First-principles data

| crystal | space group | method | result |
|---|---|---|---|
| niobium titanium nitride (Nb2TiN3) | P2/m | PBE | volume of the unit cell 124.9 Å³; number of formula units Z 2; volume per atom 10.41 Å³ |
| Ca4SeTe3 | Cmmm | r2SCAN | volume of the unit cell 493.8 Å³; number of formula units Z 2 |
| Cu3SnS4 | I-42m | PBE | cell volume 316.0 Å³; number of formula units Z 2 |
| lithium barium bismuth oxide (LiBa4Bi3O12) | Im-3m | HSE06 | volume of the conventional unit cell (40 atoms) 610.1 Å³; volume per atom 15.25 Å³ |
| C40 NbSi2 | P6222 | B3LYP | cell volume V 135.0 Å³; number of formula units Z 3 |
| Al2GeO4(OH)2 | C2/c | r2SCAN | conventional cell volume (Z = 4) 391.2 Å³ |
| RuRh3Pt4 intermetallic | P4/mmm | revTPSS | cell volume (8 atoms) 116.5 Å³ |
| Ce4S5O3 | P-43m | PBEsol | cell volume 230.3 Å³; number of atoms in the cell 12 |